r2SCAN+D3(BJ)-ATM run on C11H15CuCl2N2O2 (space group No. 1) finished: volume of the unit cell = 321.3 Å³, number of atoms in the cell = 33
PET-OMat-S (machine-learned potential) run on AlTi2 (space group No. 194) finished: conventional cell volume (Z = 2) = 98.91 Å³
PET-MAD-S 1.6 (machine-learned potential) run on C4HfSi2Zr (space group No. 8) finished: conventional cell volume = 405.2 Å³, number of formula units Z = 4
DFT (r2SCAN) run on As2P3Sc6Te (space group No. 12) finished: unit cell volume = 489.1 Å³, number of atoms in the cell = 24, volume per atom = 20.38 Å³